| crystal | space group | theory | spin-orbit-induced spin splitting in the valence band [meV] | spin-splitting coefficient αVB [eV Å] | spin-orbit-induced spin splitting in the conduction band [meV] | SOC-induced spin-splitting parameter α (conduction band) [eV Å] |
|---|---|---|---|---|---|---|
| monoclinic C6H18Si2Te | C2/c, No. 15 | r²SCAN + SOC | 0.00 | 0.00 | 0.00 | 0.00 |
| monoclinic C10H10O2S2 | C2/c, No. 15 | r²SCAN + SOC | 0.00 | 0.00 | 0.00 | 0.00 |
| C15H18N2 | P-1 | r²SCAN + SOC | 0.00 | 0.00 | 0.00 | 0.00 |
| hexagonal PbSe (lead selenide) | P63mc, No. 186 | r²SCAN + SOC | 270 | 1.4 | 7 | 0.45 |